First-principles data

GdCd4O(BO3)3 (Cm) / r2SCAN meta-GGA / cell volume V (36 atoms) 433.1 Å³ / volume per atom 12.03 Å³
Ag2In8Sb4As3Te3 (C2) / r2SCAN meta-GGA / cell volume V 1303 Å³ / number of atoms in the cell 40 / volume per atom 32.58 Å³
La2SiO2 (I4/mmm) / r2SCAN+rVV10 / cell volume V 221.0 Å³ / number of formula units Z 2 / volume per atom 22.10 Å³
Y3ScIn4 (P4/mmm) / r2SCAN meta-GGA / cell volume V (Z = 1) 203.4 Å³
BaRhO3 (P6_3/mmc) / GGA-PBEsol / cell volume V (10 atoms) 139.3 Å³
HfZrP (Pnma) / r2SCAN meta-GGA / cell volume V (12 atoms) 221.2 Å³
CsScTe4 (I41/a) / r2SCAN+rVV10 / cell volume V (Z = 4) 992.6 Å³
Ac2GaAlO6 (Fm-3m) / GGA-PBEsol / cell volume V (40 atoms) 469.2 Å³
Tl3SbF6 (R3) / r2SCAN+rVV10 / cell volume V (hexagonal axes, Z = 3) 578.3 Å³
KInS2 (C2/c) / HSE06 hybrid DFT / cell volume V (Z = 16) 1837 Å³
CsRbAlGaS4 (C2) / r2SCAN meta-GGA / cell volume V 482.9 Å³ / number of formula units Z 2
NaCl-type SnS / PET-MAD-S 1.6 (machine-learned potential) / cell volume V 197.9 Å³ / number of atoms in the cell 8